First-principles data

formula & symmetry & functional & remark & result \\
\hline
ZrTa5C6 & C2/m & DFT-r2SCAN & - & total spin moment 0.00 μB per formula unit \\
monoclinic CsCuCdS2 (cesium copper cadmium sulfide) & Cm & DFT-r2SCAN & - & magnetic moment 0.00 μB/formula unit \\
monoclinic Co11O16 (cobalt oxide) & C2/m & r²SCAN+U & - & total magnetic moment 15.00 μB per formula unit \\
monoclinic Sc3ZrN (scandium zirconium nitride) & P2/m & DFT-r2SCAN & the magnetic order is undecided & net magnetic moment 0.99 μB/formula unit \\
orthorhombic V-Au compound V3Au5 & Amm2 & BLYP & doubtful; another spin order may be lower & total magnetic moment per formula unit 2.15 μB \\
tetragonal Lu2WO6 (lutetium tungsten oxide) & P42/mnm & DFT-HSE06 & - & total spin moment 0.00 μB per formula unit \\
orthorhombic HgV2O6 (mercury vanadium oxide) & Pbcn & r²SCAN+rVV10 & - & total magnetic moment 0.00 μB/formula unit \\
tetragonal Na5CuO2S & P4/mmm & DFT-r2SCAN & - & net magnetic moment 0.00 μB/formula unit \\
FeNiP2 & Pmc21 & DFT-r2SCAN & - & magnetic moment 0.00 μB/formula unit \\
tetragonal Co-Pt compound CoPt3 & P4/nmm & r²SCAN+rVV10 & another spin order may be lower & net magnetic moment per f.u. 2.82 Bohr magnetons \\
trigonal Rb3Ag2HgF9 (rubidium silver mercury fluoride) & P-3m1 & DFT-r2SCAN & - & magnetic moment per formula unit 0.00 μB \\
monoclinic BaIrO3 & C2/m & DFT-r2SCAN & the magnetic order is undecided & total spin moment per formula unit 0.00 μB \\
MgO & Fm-3m & DFT-HSE06 & - & total magnetic moment 0.00 μB/formula unit \\
rhombohedral Hf-Mn-Co compound Hf2MnCo3 & R-3m & DFT-HSE06 & - & magnetic moment per formula unit 5.89 μB \\
trigonal Mn2FeC6As6 & P-31m & DFT-r2SCAN & another spin order may be lower & total spin moment 10.00 μB per formula unit \\
Mo(SO4)S & P4/nmm & r²SCAN+U & - & total spin moment per formula unit 0.00 μB \\